Computed values

| formula | case | functional | remark | result |
|---|---|---|---|---|
| amorphous SiO2 | Sc on Si's site, mean over sites, Fermi level at the valence band's top, against hcp Sc and Si | DFT-r2SCAN | the same calculation in HSE06 failed its lab check; a learned potential made the glass | formation energy of the 0 charge state 2.06 eV; formation energy of the -1 charge state 3.35 eV |
| a-Ta2O5 | substitutional gallium impurity at the tantalum site (Ga_{Ta}), mean over sites, Fermi level at the valence band's top, against α-Ga and bcc Ta | DFT-r2SCAN | the same calculation in HSE06 failed its lab check; a learned potential made the glass | formation energy of the 0 charge state 6.85 eV; formation energy of the -1 charge state 8.04 eV; formation energy of the -2 charge state 8.47 eV; formation energy of the -3 charge state 12.37 eV; formation energy of the -4 charge state 16.14 eV |
| amorphous Al2O3 | Ce on Al's site, mean over sites, Fermi level at the valence band's top, against fcc Ce and fcc Al | DFT-r2SCAN | the same calculation in HSE06 failed its lab check; a learned potential made the glass | formation energy of the +1 charge state -1.43 eV; formation energy of the 0 charge state 0.59 eV; formation energy of the -1 charge state 5.15 eV |
| a-Na2Si2O5 | substitutional iron impurity at the silicon site (Fe_{Si}), site-averaged, E_F at the VBM, referenced to bcc Fe and elemental Si | DFT-r2SCAN | the same calculation in HSE06 failed its lab check; a learned potential made the glass | formation energy of the +1 charge state 5.39 eV; formation energy of the 0 charge state 5.54 eV; formation energy of the -1 charge state 7.04 eV; formation energy of the -2 charge state 10.87 eV |
| a-La2O3 | substitutional platinum impurity at the lanthanum site (Pt_{La}), E_F = E_VBM, μ_Pt = E(fcc Pt), μ_La = E(dhcp La), energies per atom, average over sites | DFT-r2SCAN | the same calculation in HSE06 failed its lab check; a learned potential made the glass | formation energy of the +1 charge state 6.51 eV; formation energy of the 0 charge state 7.58 eV; formation energy of the -1 charge state 8.62 eV; formation energy of the -2 charge state 10.90 eV; formation energy of the -3 charge state 12.47 eV |
| amorphous HfSiO4 | Co on Si's site, mean over sites, Fermi level at the valence band's top, against fcc Co and Si | DFT-r2SCAN | the same calculation in HSE06 failed its lab check; a learned potential made the glass | formation energy of the +1 charge state 6.68 eV; formation energy of the 0 charge state 6.96 eV; formation energy of the -1 charge state 8.51 eV; formation energy of the -2 charge state 10.79 eV; formation energy of the -3 charge state 15.22 eV |
| a-HfO2 | substitutional chlorine impurity at the oxygen site (Cl_{O}), site average at E_F = E_v, μ values from the Cl2 and O2 molecules | DFT-HSE06 | this method failed its lab check; a learned potential made the glass | formation energy of the +1 charge state -0.17 eV |
| a-Al2HfO5 | substitutional zirconium impurity at the hafnium site (Zr_{Hf}), mean of the sampled sites, ε_F = ε_VBM, elemental reference states ω-Zr and hcp Hf | DFT-r2SCAN | the same calculation in HSE06 failed its lab check; a learned potential made the glass | formation energy of the +1 charge state 0.06 eV; formation energy of the 0 charge state 0.18 eV; formation energy of the -1 charge state 4.61 eV |